Simulation summary

Crystal, Space group, Case, Theory, Remark, Formation energy [eV/atom], measured
MgBe3O4, P21, -, r²SCAN, -, -2.92, -
FeHfRuTi, No. 99, -, RPA@r2SCAN, -, -0.52, -
NpO6Rb2Tl, No. 139, -, r²SCAN, -, -2.05, -
NiAs-type scandium monotelluride, -, -, r²SCAN, -, -1.34, -
K2O7Te2, No. 74, -, r²SCAN, -, -1.36, -
Y2Mn17C3, R3, -, r²SCAN, -, -0.09, -
MgSc2Ru, P4/mmm, -, SCAN, -, -0.46, -
Al4HfIr5, No. 123, -, r²SCAN, -, -1.05, -
Bi5InSr2, No. 139, -, r2SCAN+rVV10, -, -0.50, -
In2OTi6, No. 164, started as C2/m, r²SCAN, -, -0.85, -
Ba2HfOS3, No. 63, -, r²SCAN, -, -2.64, -
Cd3SnTe4, No. 121, -, mBEEF, doubtful: it includes the strain energy of another functional's geometry, -0.39, -
CdMg2S4Zn, No. 156, -, SCAN+rVV10, -, -1.27, -
indium hydroxide, No. 148, -, r²SCAN, -, -1.37, In(OH)3 (Im-3): formation enthalpy -895 kJ/mol (298 K)
GdBiO4, P21/c, -, r²SCAN, -, -2.16, -
AlCaMgPt2, No. 119, -, GGA-PBEsol, -, -0.85, -